First-principles data

r²SCAN+SOC gives the (010) surface of ZrTiTe3 (space group P21/m) (7.6 Å film) (remark: doubtful: it includes the strain energy of another functional's geometry) a surface energy γ of 0.64 J m-2.
SevenNet-l3i5 (machine-learned potential) predicts that trigonal RuCu2Al3 (space group P-3m1) has a volume of 13.3 Å^3/atom.
HSE03 gives monoclinic CsRb3Cu2Sn2 (space group Pm) a computed band-gap energy of 0.00 eV.
PET-OMat-S (machine-learned potential) gives orthorhombic Cu2HgGeS2Te2 (space group Fmm2) an isotropic shear modulus μ (Hill approximation) of 19.35 GPa, a Hill-averaged Young's modulus of 51.63 GPa, a Poisson's ratio (Voigt–Reuss–Hill average) of 0.334, a longitudinal wave velocity of the polycrystalline aggregate of 3.593 km/s, a transverse sound velocity vt of the polycrystalline aggregate of 1.795 km/s and a Debye temperature from elastic constants of 205.4 K.
r²SCAN+rVV10 gives Mn2Nb9S6 (space group P-62m) a rigidity modulus of 55 GPa and a Young's modulus E of 143 GPa.
r²SCAN predicts that tetragonal Mg2RhIr2Zn5 (space group P4/mbm) has a formation energy from the elements of -0.31 eV/atom.
HSE06 with spin–orbit coupling gives the interface of In0.5Ga0.5As with GaAs0.3125Sb0.6875, strained to In0.25Ga0.75As (001) a conduction-band edge of GaAs0.3125Sb0.6875 above that of In0.5Ga0.5As of 0.620 eV, a valence-band edge of In0.5Ga0.5As above that of GaAs0.3125Sb0.6875 of -0.625 eV, a computed energy gap of In0.5Ga0.5As of 0.731 eV and a computed energy gap of GaAs0.3125Sb0.6875 of 0.727 eV.
r²SCAN gives Hf2Al (space group I4/mmm) a ρλ perpendicular to the c-axis of 13.18 10⁻¹⁶ Ω m² and a ρλ along the c-axis of 41.94 10⁻¹⁶ Ω m².
DD-RSH-CAM gives a magnesium atom occupying a beryllium lattice site in wurtzite BeTe a charge-state transition level (2-/0) referenced to the VBM of 2.94 eV and a charge-state transition level (2-/0) under the CBM of 0.22 eV.
r²SCAN gives monoclinic Sr2Mg2Zn (space group C2/c) an ε2 at 3 eV excluding the intraband (Drude) term of 4.9 and an ε2 at 5 eV excluding the intraband (Drude) term of 2.3.
r²SCAN predicts that orthorhombic CrBAsO (space group Pmc21) has a bulk modulus K of 124 GPa.
PBEsol+DMFT gives HfTi2N (space group Cmmm) a long-time d-shell moment in the paramagnet (maximum over sites) of 0.077 Bohr magnetons, a max. d-shell μ_inst of 1.572 Bohr magnetons and a mass enhancement factor of 1.120.
r²SCAN+rVV10 with HSE06 band edges predicts that interstitial hydrogen in tetragonal Mg2Cd3TeS4 (space group I-4m2) (at the defect's most favorable μ limit) has a formation energy (EF = Eg/2) of 1.70 eV.
PBEsol gives tetragonal NbRu2Pt (space group P4/mmm) (under +1.12% shear between [100] and [001]) a computed band-gap energy of 0.00 eV.
HSE06+BSE gives cubic RaCaScPO6 (space group F-43m) a binding energy of the first direct exciton of 0.770 eV, a photon energy of the first optically allowed exciton resonance of 4.735 eV and a RI at 589 nm (incl. excitons) of 2.070.
HSE06 predicts that monoclinic Ba6Bi3Sb (space group P21/c) has a computed band-gap energy of 1.04 eV.